DFT results

TlSe-type thallium indium diselenide by r²SCAN+D3 → enthalpy of formation -0.7 eV atom⁻¹
CrRh5Pd2 in I4/mmm by DFT (r2SCAN) → magnetization M 0.1 Bohr magnetons per atom
2H-lanthanum dibromide by r²SCAN+rVV10 shifted to the HSE06 gap → long-wavelength index of refraction 2.34, high-frequency relative permittivity 5.46, n at 589 nm 3.47, Δn(λ → ∞) 0.419, birefringence (λ = 589 nm) 1.655, direct absorption onset at α = 1 μm⁻¹ 1.74 eV
Cr4GaAgS8 in F-43m by DFT (r2SCAN) → modulus of elasticity in shear 37 GPa, E-modulus 99 GPa
NiCoHfSi3 in R3m, P = 8 GPa by DFT (r2SCAN) → volumetric strain -4.213 %
V5Li7O12 in C2/m by r²SCAN+U → calculated band gap 0.8 eV
Na2AlGaS4 in C2 by DFT (LDA) → effective mass of electrons 0.42 m_0
Mn3Nb2Hf in P4/mmm by DFT (r2SCAN) → cell volume per atom 15 Å³/atom
Au2Pd6Cr in C2/m by MACE-MPA-0 (machine-learned potential) (remark: not the ground state; without LO-TO splitting) → highest Γ-point phonon frequency 176 1/cm
calcium thioaluminate in Fddd by r²SCAN+U ΔSCF, scaled to measurement → predicted lowest Ce³⁺ 4f → 5d excitation energy 3.00 eV
FrGdZnSe3 in Cmcm by r²SCAN+rVV10 → hull distance 0.0 meV/atom, mass density 6.13 g/cm^3, formation energy with SOC -1.619 eV atom⁻¹
HZnOF in Pnma by DFT (PBEsol) (remark: without LO-TO splitting) → highest Γ-point phonon frequency 3419 1/cm